ZrRuO₄ [Cmmm, orthorhombic] by r2SCAN meta-GGA → highest magnetic moment on any atom 1.12 Bohr magnetons, magnetization 0.00 T, energy gain of the FM state over the most stable alternative spin configuration -106 meV per magnetic atom
FeCo4Al3 [P4/mmm] by r2SCAN meta-GGA (remark: the magnetic order is undecided) → highest magnetic moment on any atom 3.04 Bohr magnetons, magnetization 0.70 T, absolute value of the spin polarization at E_F 45 %, energy gain of the FM state over the most stable alternative spin configuration -1 meV per magnetic atom
TiTaO3 [Pmn21] by r2SCAN+U → highest magnetic moment on any atom 0.60 Bohr magnetons, magnetization 0.00 T, energy gain of the FM state over the most stable alternative spin configuration -57 meV per magnetic atom
Na₁₀Cu₆MgO₁₂ [Cm, monoclinic] by r2SCAN+U (remark: the magnetic order is undecided) → highest magnetic moment on any atom 0.63 Bohr magnetons, magnetization 0.20 T, energy gain of the FM state over the most stable alternative spin configuration 0.4 meV per magnetic atom
LaFeTeO₆ [P3̄1c, trigonal] by r2SCAN meta-GGA → highest magnetic moment on any atom 3.94 Bohr magnetons, magnetization 0.00 T, energy gain of the FM state over the most stable alternative spin configuration -5 meV per magnetic atom
RbSr₃Cu₁₁CoO₁₆ [C2/m, monoclinic] by HSE06 hybrid DFT → highest magnetic moment on any atom 1.77 Bohr magnetons, magnetization 0.18 T
Ti₃Si [P4₂/n, tetragonal] by r2SCAN meta-GGA → highest magnetic moment on any atom 0.60 Bohr magnetons, magnetization 0.00 T, absolute value of the spin polarization at E_F 0.00 %, energy gain of the FM state over the most stable alternative spin configuration -19 meV per magnetic atom
V₂AsSe [P6̄m2, hexagonal] by r2SCAN meta-GGA → highest magnetic moment on any atom 1.97 Bohr magnetons, magnetization 0.00 T, energy gain of the FM state over the most stable alternative spin configuration -131 meV per magnetic atom
CoIn₂₄Si₂₃O₇₂ [P312, trigonal] by r2SCAN meta-GGA (remark: the magnetic order is undecided) → highest magnetic moment on any atom 0.77 Bohr magnetons, magnetization 0.01 T
LaIn₂ [Imma, orthorhombic] by r2SCAN meta-GGA → highest magnetic moment on any atom 0.16 Bohr magnetons, magnetization 0.05 T, absolute value of the spin polarization at E_F 3 %, energy gain of the FM state over the most stable alternative spin configuration 17 meV per magnetic atom
Er₆Cu₆BeSi₅ [P31m, trigonal] by r2SCAN meta-GGA (remark: 4f moments left out; the magnetic order is undecided) → highest magnetic moment on any atom 0.06 Bohr magnetons, magnetization 0.03 T, absolute value of the spin polarization at E_F 0.00 %
LaNiO₃ [P2₁/m, monoclinic] by HSE06 hybrid DFT (remark: the magnetic order is undecided) → highest magnetic moment on any atom 0.89 Bohr magnetons, magnetization 0.18 T
potassium ferrate [Pnma, orthorhombic] by HSE06 hybrid DFT (remark: the magnetic order is undecided) → highest magnetic moment on any atom 1.42 Bohr magnetons, magnetization 0.00 T, energy gain of the FM state over the most stable alternative spin configuration -1 meV per magnetic atom
Ba₂MnAlN₃ [P1̄, triclinic] by r2SCAN meta-GGA → highest magnetic moment on any atom 2.16 Bohr magnetons, magnetization 0.00 T, energy gain of the FM state over the most stable alternative spin configuration -118 meV per magnetic atom
TaCo [Pm3̄m, cubic] by r2SCAN meta-GGA → highest magnetic moment on any atom 1.69 Bohr magnetons, magnetization 0.74 T, absolute value of the spin polarization at E_F 32 %, energy gain of the FM state over the most stable alternative spin configuration 47.7 meV per magnetic atom
zinc-blende manganese selenide by r2SCAN+rVV10 → highest magnetic moment on any atom 4.23 Bohr magnetons, magnetization 0.00 T, energy gain of the FM state over the most stable alternative spin configuration -148.8 meV per magnetic atom
SrLa₃Cr₂Ru₂O₁₂ [P1, triclinic] by r2SCAN meta-GGA → highest magnetic moment on any atom 2.28 Bohr magnetons, magnetization 0.15 T, absolute value of the spin polarization at E_F 100 %, energy gain of the FM state over the most stable alternative spin configuration 13.4 meV per magnetic atom
Ru₂P₂S [P2₁, monoclinic] by r2SCAN+rVV10 (remark: the magnetic order is undecided) → highest magnetic moment on any atom 0.18 Bohr magnetons, magnetization 0.00 T, absolute value of the spin polarization at E_F 28 %, energy gain of the FM state over the most stable alternative spin configuration 0.0 meV per magnetic atom
CeCoInCl₆ [Pc, monoclinic] by r2SCAN+U → highest magnetic moment on any atom 2.69 Bohr magnetons, magnetization 0.00 T
Sc₆Co₂Si [P6̄2m, hexagonal] by r2SCAN meta-GGA (remark: the magnetic order is undecided) → highest magnetic moment on any atom 1.43 Bohr magnetons, magnetization 0.00 T, absolute value of the spin polarization at E_F 0.00 %, energy gain of the FM state over the most stable alternative spin configuration -1 meV per magnetic atom
Co₂Ni₃P₃ [I4̄m2, tetragonal] by r2SCAN meta-GGA → highest magnetic moment on any atom 0.69 Bohr magnetons, magnetization 0.00 T, absolute value of the spin polarization at E_F 0.00 %
NaLiN2 [Pnma] by r2SCAN meta-GGA → highest magnetic moment on any atom 0.33 Bohr magnetons, magnetization 0.00 T, energy gain of the FM state over the most stable alternative spin configuration -109 meV per magnetic atom
U2ReGe10 [P4/mmm] by r2SCAN meta-GGA → highest magnetic moment on any atom 2.05 Bohr magnetons, magnetization 0.00 T, absolute value of the spin polarization at E_F 0.00 %, energy gain of the FM state over the most stable alternative spin configuration -27 meV per magnetic atom
Pd₃C₂ [C2/m, monoclinic] by r2SCAN meta-GGA (remark: the magnetic order is undecided) → highest magnetic moment on any atom 0.33 Bohr magnetons, magnetization 0.08 T, absolute value of the spin polarization at E_F 51 %, energy gain of the FM state over the most stable alternative spin configuration 0.0 meV per magnetic atom